CeCo4B4 (P4_2/nmc) by r2SCAN -> B 2p PDOS per atom integrated over occupied states 2.5, occupied B 2p band center relative to the Fermi level -4.38 eV